Computed values

1. C₈H₂₄Ga₂N₂ (P2₁/c, no. 14): HSE06+D3 mean distance between the gallium site and the 2 closest atoms 1.555 angstrom